{"compound": "PbSb2Te4", "space_group": "R-3m", "system": "temperature: 600, bands: hse06, carriers: holes, doping: 19", "method": "AMSET without the carriers' screening of phonons (r²SCAN's bands fitted to HSE06's, with spin-orbit coupling)", "polar optical phonon (POP) fraction of intrinsic hole scattering at 600 K [%]": 86, "intrinsic hole–polar-phonon scattering rate at 600 K [per ps]": 75.1, "S (AMSET, p = 10¹⁹ cm⁻³, T = 600 K) [uV/K]": 249}